## PdSe(001) (P4_2/mbc)/MgSiAs2(001) (I-42d)
r2SCAN+rVV10 with HSE06 band edges results
band offset VBM(PdSe) − VBM(MgSiAs2): 0.12 eV
band offset CBM(PdSe) − CBM(MgSiAs2): -0.73 eV

## BiNbO4(010) (Pnna)/Al6Ge5(10-11) (R-3c)
r2SCAN+rVV10 with HSE06 band edges results
band offset VBM(BiNbO4) − VBM(Al6Ge5): -2.93 eV